Simulation summary

monoclinic ThHfN2Te (P21/m, #11) by r2SCAN with spin–orbit coupling => VB spin splitting 0.00 meV, valence-band spin-splitting strength αv 0.00 eV Å, conduction-band spin splitting 0.00 meV, conduction band spin splitting parameter αc 0.00 eV Å
monoclinic CsNaSrCl4 (P21/m, #11) by r2SCAN with spin–orbit coupling => VB spin splitting 0.00 meV, valence-band spin-splitting strength αv 0.00 eV Å, conduction-band spin splitting 0.00 meV, conduction band spin splitting parameter αc 0.00 eV Å
cubic ThCoBi (F-43m, #216) by r2SCAN with spin–orbit coupling => VB spin splitting 0.00 meV, conduction-band spin splitting 15 meV
monoclinic SrBiF5 (C2/c, #15) by r2SCAN with spin–orbit coupling => VB spin splitting 0.00 meV, valence-band spin-splitting strength αv 0.00 eV Å, conduction-band spin splitting 0.00 meV, conduction band spin splitting parameter αc 0.00 eV Å
Sr3US6 (R-3c) by r2SCAN with spin–orbit coupling => VB spin splitting 0.00 meV, valence-band spin-splitting strength αv 0.00 eV Å, conduction-band spin splitting 0.00 meV, conduction band spin splitting parameter αc 0.00 eV Å
Sr2GeO4 (Pnma) by r2SCAN with spin–orbit coupling => VB spin splitting 0.00 meV, valence-band spin-splitting strength αv 0.00 eV Å, conduction-band spin splitting 0.00 meV, conduction band spin splitting parameter αc 0.00 eV Å
orthorhombic In2GaI3 (Immm, #71) by r2SCAN with spin–orbit coupling => VB spin splitting 0.00 meV, valence-band spin-splitting strength αv 0.00 eV Å, conduction-band spin splitting 0.00 meV, conduction band spin splitting parameter αc 0.00 eV Å
monoclinic CaMgSn (P21/m, #11) by r2SCAN with spin–orbit coupling => VB spin splitting 0.00 meV, valence-band spin-splitting strength αv 0.00 eV Å, conduction-band spin splitting 0.00 meV, conduction band spin splitting parameter αc 0.00 eV Å
RbCaInCl4 (I4mm) by r2SCAN with spin–orbit coupling => VB spin splitting 11 meV, conduction-band spin splitting 10 meV, conduction band spin splitting parameter αc 0.12 eV Å
tetragonal Sr2HCl2F (P-4m2, #115) by r2SCAN with spin–orbit coupling => VB spin splitting 0.00 meV, conduction-band spin splitting 0.00 meV
tetragonal RhTaO4 (I41md, #109) by r2SCAN with spin–orbit coupling => VB spin splitting 0.00 meV, conduction-band spin splitting 40 meV
orthorhombic BaLaAuS3 (Cmcm, #63) by r2SCAN with spin–orbit coupling => VB spin splitting 0.00 meV, valence-band spin-splitting strength αv 0.00 eV Å, conduction-band spin splitting 0.00 meV, conduction band spin splitting parameter αc 0.00 eV Å
C3H9In (R-3) by r2SCAN with spin–orbit coupling => VB spin splitting 0.00 meV, valence-band spin-splitting strength αv 0.00 eV Å, conduction-band spin splitting 0.00 meV, conduction band spin splitting parameter αc 0.00 eV Å